DFT results

* F-43m BP (110) with a Pm-3m ZrIr3 (110) overlayer: r2SCAN+rVV10 (remark: this method failed a lab check: work of separation) work of separation 4.09 J/m²
* F-43m ZnSe(100) on I4/mcm SrS2(112): r2SCAN+rVV10 work of separation 0.838 J/m², shortest distance across 2.28 Å, interface dipole 1.20 eV
* F-43m CdS (110) with a P4mm BaTiO3 (100) overlayer: r2SCAN+rVV10 work of separation 0.749 J/m², shortest distance across 2.39 Å, interface dipole -0.663 eV
* R-3m Ge4As2Te7 (0001) with a R-3m Bi2Se3 (0001) overlayer: r2SCAN+rVV10 work of separation 0.33 J/m², shortest distance across 3.74 Å
* Fm-3m SnTe (111) with a P63/mmc InSe (0001) overlayer: r2SCAN+rVV10 work of separation 0.20 J/m², shortest distance across 3.27 Å, interface dipole -0.03 eV
* P-1 HfZrO4 (001) [baddeleyite (001)] with a Fm-3m ScS (100) overlayer: r2SCAN+rVV10 (remark: this method failed a lab check: work of separation) work of separation 1.86 J/m²
* P63/mmc Ti2AlN(0001) on R-3 ZnGeO3(0001): r2SCAN+rVV10 (remark: this method failed a lab check: work of separation) work of separation 2.24 J/m²
* Pnma SrRuO3 (010) with a Pa-3 CuS2 (100) overlayer: r2SCAN+rVV10 work of separation 1.76 J/m², shortest distance across 2.26 Å, contact potential 0.40 eV
* I4mm BaSrTi2O6 (110) [perovskite (100)] with a Cmcm TiSi2 (010) overlayer: r2SCAN+rVV10 (remark: this method failed a lab check: work of separation) work of separation 2.05 J/m²
* R3m InSe (0001) with a P4mm PbTiO3 (100) overlayer: r2SCAN+rVV10 work of separation 0.346 J/m², shortest distance across 2.96 Å, interface dipole 0.138 eV
* P21 Te2O5 (001) with a P21/c HfO2 (10-1) overlayer: r2SCAN+rVV10 work of separation 1.29 J/m², shortest distance across 1.94 Å, interface dipole -1.35 eV
* Imma MgB7 (001) with an I4/mmm MoSi2 (110) overlayer: r2SCAN+rVV10 (remark: this method failed a lab check: work of separation) work of separation 2.61 J/m²
* P42/nmc HfO2 (101) with a Fm-3m PbF2 (111) overlayer: r2SCAN+rVV10 work of separation 1.14 J/m², shortest distance across 2.09 Å, interface dipole -0.861 eV
* R3m InGaZnO4 (11-20) with a Cmc21 Si2N2O (110) overlayer: r2SCAN+rVV10 work of separation 2.13 J/m², shortest distance across 1.62 Å, interface dipole 1.44 eV
* Fm-3m Xe (111) with a P-3m1 CaMg2As2 (0001) overlayer, coincidence cell 2: r2SCAN+rVV10 work of separation 0.154 J/m², shortest distance across 3.49 Å, interface dipole 0.326 eV
* R-3m RbTmS2 (0001) with a F-43m BAs (111)B overlayer: r2SCAN+rVV10 work of separation 0.471 J/m², shortest distance across 3.50 Å
* two-layer Cu2Cl(OH)3: r2SCAN+rVV10 work of separation 0.694 J/m², shear stiffness 39.9 GPa/nm, gap between the layers' outermost nuclei 1.49 Å
* ZnTiO3 (10−14) (ilmenite structure)/Ru (0001) interface: r2SCAN+rVV10 (remark: this method failed a lab check: a work of adhesion's change between two substrates) work of separation 1.63 J/m², work of adhesion (at most twice the metal's surface energy) 1.63 J/m², contact angle 120 degrees
* P213 PtAl(100) on P-4m2 Si3Ge(110) [diamond structure (100)]: r2SCAN+rVV10 (remark: this method failed a lab check: work of separation) work of separation 2.06 J/m²
* Pna21 CdP2 (100) with an I-42d CuBSe2 (101) overlayer: r2SCAN+rVV10 work of separation 1.01 J/m², shortest distance across 2.16 Å, interface dipole 0.48 eV
* P63/mmc Hf (10-10) with a Fm-3m Rh (110) overlayer, coincidence cell 3: r2SCAN+rVV10 work of separation 6.08 J/m², shortest distance across 2.49 Å, contact potential 0.591 eV
* R-3c Ga2O3 (01-12) with a P63/mmc NiAs (10-10) overlayer: r2SCAN+rVV10 (remark: this method failed a lab check: work of separation) work of separation 0.703 J/m²
* P4/n SrBr2 (100) with a P63/mmc YCuO2 (10-10) overlayer: r2SCAN+rVV10 work of separation 0.98 J/m², shortest distance across 2.50 Å, interface dipole -0.99 eV
* I4/mcm CuAl2 (211) with an Im-3m Mo (110) overlayer: r2SCAN+rVV10 work of separation 3.86 J/m², shortest distance across 2.45 Å, contact potential 0.440 eV